We ran BEEF-vdW on a (11-20) film of KZrTe2 (about 8 Å thick (on the ordered crystal's own axes), with Cs for the outermost K) and found that its WF is 3.20 eV.
We ran r²SCAN on a (311)-oriented surface of C15 TaV2 [Fd-3m, No. 227] (terminated by V over Ta) and found that its WF is 3.96 eV.
When a (001)-oriented surface of orthorhombic Ta4Pd [Fmmm, No. 69] (11.1 Å film) is calculated with rev-vdW-DF2, the WF is 5.20 eV.
We ran r²SCAN on a (001)-oriented surface of orthorhombic TaW [Imma, No. 74] (terminated by Ta over W) and found that its WF is 4.92 eV.
We ran r²SCAN on a (0001)-oriented surface of hexagonal Ti2PtAuAl2 [P-6m2, No. 187] (terminated by AuAl over Ti) and found that its WF is 4.79 eV.
When a (201)-oriented surface of tetragonal Nd2Ni2In [P4/mbm, No. 127] (terminated by Ni over Nd) is calculated with r²SCAN, the WF is 3.24 eV.
When a (100)-oriented surface of tetragonal YIrSi3 [I4mm, No. 107] (terminated by YIrSi3 over YIrSi3) is calculated with r²SCAN, the WF is 4.30 eV.
When a (100)-oriented surface of monoclinic TiNbSi4 [C2/m, No. 12] (6.8 Å film) is calculated with DFT-LDA, the WF is 4.56 eV.
We ran r²SCAN on a (100)-oriented surface of monoclinic SrOs2RhIrB4 [P2, No. 3] and found that its WF is 3.14 eV.
When the (113) surface of Mg2WPt9 [P4/mmm] is calculated with r²SCAN, the WF is 5.06 eV.
We ran r²SCAN on the (311) surface of Nb3GaSi [Cmmm] and found that its WF is 4.25 eV.
When a (010)-oriented surface of orthorhombic YCo2Si [Cmcm, No. 63] (terminated by Y over Co) is calculated with r²SCAN, the WF is 3.05 eV.
When a (001)-oriented surface of orthorhombic LaPd4Sb [Cmmm, No. 65] (terminated by Pd2Sb over LaPd2) is calculated with r²SCAN, the WF is 4.78 eV.
We ran r²SCAN on a (100)-oriented surface of monoclinic HfTiC [C2/m, No. 12] and found that its WF is 4.57 eV.
We ran r²SCAN on the (0001) surface of Ba4YMn3O12 [R-3m] (ending in O (out of 3 O) over Mn) and found that its WF is 6.36 eV.
We ran r²SCAN on a (10-11)-oriented surface of rhombohedral Ti8CN4 [R-3m, No. 166] (terminated by a half layer of N over 4 Ti) and found that its WF is 4.77 eV.
When the (001) surface of BiInTaO6 [P42nm] (ending in In over 2 O) is calculated with r²SCAN, the WF is 4.71 eV.
We ran r²SCAN on a (310)-oriented surface of monoclinic Ag4OF2 [C2/m, No. 12] (terminated by Ag over F, Ag and O) and found that its WF is 6.16 eV.
We ran r²SCAN on a (100)-oriented surface of tetragonal Mg2Ir5SiB2 [P4/mbm, No. 127] (terminated by B over Ir) and found that its WF is 5.32 eV.
When a (001)-oriented surface of monoclinic Ta9Nb2 [C2/m, No. 12] (10.9 Å film) is calculated with rev-vdW-DF2, the WF is 3.98 eV.
We ran r²SCAN on a (111)-oriented surface of cubic HfNiIrAl [F-43m, No. 216] (terminated by Ni over Al) and found that its WF is 4.28 eV.
When the (100) surface of Heusler Co2MnGa [Fm-3m] (ending in 2 Co over MnGa) is calculated with r²SCAN, the WF is 4.15 eV.
We ran r²SCAN on a (001)-oriented surface of monoclinic Sc7C5 [C2/m, No. 12] (terminated by a half layer of C over Sc) and found that its WF is 3.24 eV.
When a (01-12)-oriented surface of rhombohedral Mg2Ni3Si [R-3m, No. 166] (no spin) is calculated with r²SCAN, the WF is 4.20 eV.